Calculated properties

Formula; Symmetry; Functional; Result
AlBaSr₂; P4mm, no. 99; SevenNet-0 (machine-learned potential); "volume of the conventional unit cell 180.5 Å³; number of formula units Z 1"
GaTlS₃; Cmc2₁, no. 36; r²SCAN+rVV10; "volume of the unit cell 465.2 Å³; number of atoms in the cell 20; volume per atom 23.26 Å³"